formula  symmetry  system  method  mean transverse strain [%]
W2Mo2CrN5  P3m1  -1.5% uniaxial strain along [0001]  DFT-r2SCAN  0.440
NbW4Mo5  P4/mmm  +1% uniaxial strain along [001]  DFT-r2SCAN  -0.234